First-principles data

According to SevenNet-l3i5 (machine-learned potential), SnHf₂SiO₈ (Pmmm) has a unit cell volume of 278.7 Å³, a number of atoms in the cell of 24 and a volume per atom of 11.61 Å³. According to r2SCAN+rVV10, the cesium strontium tin bromide Cs₂SrSnBr₆ (P4/mmm) has a unit cell volume (Z = 1) of 400.6 Å³ and a volume per atom of 40.06 Å³.